Calculated properties

G₀W₀@r2SCAN, with spin-orbit coupling where it matters, at 300 K gives ordered CdTe₀.₈Se₀.₂ in P3m1 an electron DOS effective mass (G0W0) of 0.15 m_e.

G₀W₀@r2SCAN, with spin-orbit coupling where it matters, at 300 K predicts that SrNb₆O₁₆ in Amm2 has an electron DOS effective mass (G0W0) of 1.11 m_e.

G₀W₀@r2SCAN, with spin-orbit coupling where it matters, at 300 K gives Cs₂PbCdBr₃Cl₃ in R3 (start: r²SCAN, carriers: both) an electron DOS effective mass (G0W0) of 0.86 m_e and a m*_DOS (holes, G0W0) of 1.63 m_e.

G₀W₀@r2SCAN, with spin-orbit coupling where it matters, at 300 K predicts that SrGe₂O₅ in P1̄ (start: r²SCAN, carriers: electrons) has an electron DOS effective mass (G0W0) of 0.34 m_e.